{"formula": "AlTiFe2", "sg": "P4/mmm", "xc": "r²SCAN", "energy of formation [eV/atom]": -0.26}
{"formula": "half-Heusler CoVGe", "xc": "r²SCAN", "energy of formation [eV/atom]": -0.38}
{"formula": "CaIO4H", "sg": "P1", "xc": "r²SCAN", "energy of formation [eV/atom]": -1.40}
{"formula": "BiCs3Br6", "sg": "P42/m", "xc": "r2SCAN+rVV10", "energy of formation [eV/atom]": -1.63}
{"formula": "RbBO2", "sg": "R-3c", "xc": "r2SCAN+rVV10", "energy of formation [eV/atom]": -2.48, "measured": "formation enthalpy = -971 kJ/mol (298 K)"}
{"formula": "SnCr2S4", "sg": "P2/m", "xc": "r²SCAN", "energy of formation [eV/atom]": -0.83}
{"formula": "NiLaP", "sg": "P63/mmc", "xc": "r²SCAN", "energy of formation [eV/atom]": -1.26}
{"formula": "Co2Cs3S5", "sg": "C2/m", "xc": "r²SCAN", "energy of formation [eV/atom]": -0.88}
{"formula": "pyrochlore Mn2Sb2O7", "xc": "r2SCAN+U", "energy of formation [eV/atom]": -1.80}
{"formula": "SnHgTl2Se4", "sg": "I-42m", "xc": "HSE06+D3", "energy of formation [eV/atom]": -0.43}
{"formula": "ScInN2", "sg": "R-3m", "xc": "GGA-PBEsol", "energy of formation [eV/atom]": -0.94}
{"formula": "ReTi2Ge2", "sg": "P4/mbm", "xc": "r²SCAN", "energy of formation [eV/atom]": -0.53}
{"formula": "TcVCl6", "sg": "P-1", "xc": "r2SCAN+U+rVV10", "energy of formation [eV/atom]": -1.17}
{"formula": "GeP", "sg": "P3m1", "xc": "r2SCAN+D4", "energy of formation [eV/atom]": 0.10, "measured": "GeP (C2/m): formation enthalpy = -21 kJ/mol, or -0.109 eV/atom (298.15 K)"}
{"formula": "Ge2HS4Cl", "sg": "P1", "xc": "r2SCAN+D4", "energy of formation [eV/atom]": -0.45}
{"formula": "Nb3VN4", "sg": "P-6m2", "xc": "WC", "remark": "doubtful: it includes the strain energy of another functional's geometry", "energy of formation [eV/atom]": -1.55}
{"formula": "2H-NbSe2", "xc": "r²SCAN", "energy of formation [eV/atom]": -1.01}
{"formula": "MoRuTi2", "sg": "P4/mmm", "xc": "LDA", "energy of formation [eV/atom]": -0.44}
{"formula": "EuTe2", "sg": "I4/mcm", "xc": "GGA-PBE", "energy of formation [eV/atom]": -1.14}
{"formula": "Th2PtCl2", "sg": "R-3m", "xc": "r2SCAN+rVV10", "energy of formation [eV/atom]": -1.73}
{"formula": "CdMgSSe", "sg": "P3m1", "xc": "LDA", "energy of formation [eV/atom]": -0.97}
{"formula": "Mn4O8H3", "sg": "P1", "xc": "r2SCAN+U", "energy of formation [eV/atom]": -1.67}
{"formula": "Mg2SrAs2", "sg": "P-3m1", "xc": "GGA-PBEsol", "energy of formation [eV/atom]": -0.96}
{"formula": "Cs2Cu3S4", "sg": "Fmmm", "xc": "r²SCAN", "energy of formation [eV/atom]": -0.64}